First-principles data

[the study of adsorption in HSE06+D4 (starting from r2SCAN's structures)] orthorhombic WMoB (100) surface in Fmmm: hydrogen adsorption energy E_ads at the HSE06-D4 level = -1.21 eV